Calculated properties

- NiMnV₄O₁₂ in #5: r2SCAN+U electron band mass 5.90 m_e
- BaFe₂Se₃ in #26: r2SCAN+rVV10 electron band mass 25.00 m_e
- CaLa₂S₄ in #62: r2SCAN+rVV10 electron band mass 0.65 m_e
- SrPr₂Se₄ in #122: r2SCAN+rVV10 electron band mass 0.60 m_e
- KSiF₅ in #44: DFT (r2SCAN) electron band mass 0.64 m_e
- TlMgSbBr6 in P-31c: DFT (r2SCAN) (remark: doubtful) electron band mass 0.76 m_e
- β-SiC: DFT (r2SCAN) electron band mass 0.30 m_e; vs observed: electron mass = 0.32 m_e (3C, conductivity)
- ZrCrRuAl in #216: DFT (r2SCAN) electron band mass 0.40 m_e
- ordered Y₂Se₁.₅S₀.₅Te in #5: GLLB-SC electron band mass 0.41 m_e
- PbZnSSe in P63mc: r2SCAN+rVV10 electron band mass 0.31 m_e
- Rb₂PbPuTe₄ in #10: r2SCAN+rVV10 electron band mass 7.10 m_e
- CsCrTe2 in R3m: r2SCAN+rVV10 electron band mass 1.40 m_e
- Ag₂HgSiS₄ in #121: DFT (LDA) (remark: doubtful: the gap is so narrow that the bands may be inverted) electron band mass 0.12 m_e